C49 titanium digermanide | r²SCAN | average atomic basin volume of titanium from Bader analysis: 10.7 Å³ | average atomic basin volume of germanium from Bader analysis: 18.8 Å³
Y4In2O (P21/m) | r²SCAN | average atomic basin volume of yttrium from Bader analysis: 19.5 Å³ | average atomic basin volume of indium from Bader analysis: 46.5 Å³ | average atomic basin volume of oxygen from Bader analysis: 14.0 Å³
Fr6PbF8 (R-3) | r²SCAN | average atomic basin volume of francium from Bader analysis: 38.9 Å³ | average atomic basin volume of lead from Bader analysis: 21.1 Å³ | average atomic basin volume of fluorine from Bader analysis: 17.9 Å³
C14H15N3O4 (P-1, no. 2) | r2SCAN+rVV10 | average atomic basin volume of carbon from Bader analysis: 9.2 Å³ | average atomic basin volume of hydrogen from Bader analysis: 5.0 Å³ | average atomic basin volume of oxygen from Bader analysis: 16.8 Å³ | average atomic basin volume of nitrogen from Bader analysis: 13.7 Å³
ScHf5Ir6 (Immm, no. 71) | r²SCAN | average atomic basin volume of scandium from Bader analysis: 10.0 Å³ | average atomic basin volume of hafnium from Bader analysis: 12.3 Å³ | average atomic basin volume of iridium from Bader analysis: 22.6 Å³
La3Al3Ge2 (Cmcm, no. 63) | r²SCAN | average atomic basin volume of lanthanum from Bader analysis: 25.3 Å³ | average atomic basin volume of aluminum from Bader analysis: 20.0 Å³ | average atomic basin volume of germanium from Bader analysis: 32.3 Å³
ZnCoPuO6 (P-31c, no. 163) | r2SCAN+U | average atomic basin volume of zinc from Bader analysis: 8.9 Å³ | average atomic basin volume of cobalt from Bader analysis: 7.1 Å³ | average atomic basin volume of plutonium from Bader analysis: 12.9 Å³ | average atomic basin volume of oxygen from Bader analysis: 11.6 Å³
Ag2Au2Bi (C2/m, no. 12) | r²SCAN | average atomic basin volume of silver from Bader analysis: 17.4 Å³ | average atomic basin volume of gold from Bader analysis: 21.1 Å³ | average atomic basin volume of bismuth from Bader analysis: 22.0 Å³
Pd8In2Bi (C2/m, no. 12) | r²SCAN | average atomic basin volume of palladium from Bader analysis: 16.8 Å³ | average atomic basin volume of indium from Bader analysis: 15.0 Å³ | average atomic basin volume of bismuth from Bader analysis: 19.1 Å³
ZrZn2Ge2 (Cmcm) | r²SCAN | average atomic basin volume of zirconium from Bader analysis: 14.5 Å³ | average atomic basin volume of zinc from Bader analysis: 14.1 Å³ | average atomic basin volume of germanium from Bader analysis: 20.1 Å³
Sr2Rh2Cu3 (C2/m, no. 12) | r²SCAN | average atomic basin volume of strontium from Bader analysis: 19.6 Å³ | average atomic basin volume of rhodium from Bader analysis: 22.9 Å³ | average atomic basin volume of copper from Bader analysis: 17.9 Å³
Ti3Ni4P4 (Immm, no. 71) | r²SCAN | average atomic basin volume of titanium from Bader analysis: 9.6 Å³ | average atomic basin volume of nickel from Bader analysis: 10.8 Å³ | average atomic basin volume of phosphorus from Bader analysis: 16.0 Å³
laffittite (AgHgAsS3) | r²SCAN | average atomic basin volume of silver from Bader analysis: 21.0 Å³ | average atomic basin volume of mercury from Bader analysis: 23.6 Å³ | average atomic basin volume of arsenic from Bader analysis: 19.2 Å³ | average atomic basin volume of sulfur from Bader analysis: 24.1 Å³
Zr2Ni2InSb (Pm, no. 6) | r²SCAN | average atomic basin volume of zirconium from Bader analysis: 15.2 Å³ | average atomic basin volume of nickel from Bader analysis: 17.2 Å³ | average atomic basin volume of indium from Bader analysis: 23.1 Å³ | average atomic basin volume of antimony from Bader analysis: 26.3 Å³
Ca2Sn2Bi3 (C2/m, no. 12) | r2SCAN+rVV10 | average atomic basin volume of calcium from Bader analysis: 15.7 Å³ | average atomic basin volume of tin from Bader analysis: 35.2 Å³ | average atomic basin volume of bismuth from Bader analysis: 41.4 Å³
Ta3VFe2 (P4/mmm, no. 123) | r²SCAN | average atomic basin volume of tantalum from Bader analysis: 16.1 Å³ | average atomic basin volume of vanadium from Bader analysis: 12.0 Å³ | average atomic basin volume of iron from Bader analysis: 14.2 Å³
Zr6TiNb (I4/mmm) | r²SCAN | average atomic basin volume of zirconium from Bader analysis: 22.0 Å³ | average atomic basin volume of titanium from Bader analysis: 17.0 Å³ | average atomic basin volume of niobium from Bader analysis: 26.6 Å³
La2Ru2Sn2N (C2/m) | r²SCAN | average atomic basin volume of lanthanum from Bader analysis: 22.7 Å³ | average atomic basin volume of ruthenium from Bader analysis: 20.7 Å³ | average atomic basin volume of tin from Bader analysis: 26.9 Å³ | average atomic basin volume of nitrogen from Bader analysis: 12.0 Å³
KAgB2Br8 (R-3, no. 148) | r2SCAN+rVV10 | average atomic basin volume of potassium from Bader analysis: 22.6 Å³ | average atomic basin volume of silver from Bader analysis: 20.5 Å³ | average atomic basin volume of boron from Bader analysis: 4.5 Å³ | average atomic basin volume of bromine from Bader analysis: 33.4 Å³
Zr3CoNiCuAl3 (P-6) | r²SCAN | average atomic basin volume of zirconium from Bader analysis: 14.5 Å³ | average atomic basin volume of cobalt from Bader analysis: 20.5 Å³ | average atomic basin volume of nickel from Bader analysis: 24.2 Å³ | average atomic basin volume of copper from Bader analysis: 21.1 Å³ | average atomic basin volume of aluminum from Bader analysis: 11.5 Å³
Cu6Au8Ga (R-3, no. 148) | r²SCAN | average atomic basin volume of copper from Bader analysis: 11.0 Å³ | average atomic basin volume of gold from Bader analysis: 20.3 Å³ | average atomic basin volume of gallium from Bader analysis: 14.3 Å³
La12Co6Zn (Im-3, no. 204) | r²SCAN | average atomic basin volume of lanthanum from Bader analysis: 28.5 Å³ | average atomic basin volume of cobalt from Bader analysis: 22.1 Å³ | average atomic basin volume of zinc from Bader analysis: 39.1 Å³
Ca2PtIn6 (P-3m1, no. 164) | r²SCAN | average atomic basin volume of calcium from Bader analysis: 15.7 Å³ | average atomic basin volume of platinum from Bader analysis: 28.1 Å³ | average atomic basin volume of indium from Bader analysis: 27.3 Å³
Sc4Si2C (C2/m, no. 12) | r²SCAN | average atomic basin volume of scandium from Bader analysis: 12.0 Å³ | average atomic basin volume of silicon from Bader analysis: 27.8 Å³ | average atomic basin volume of carbon from Bader analysis: 18.8 Å³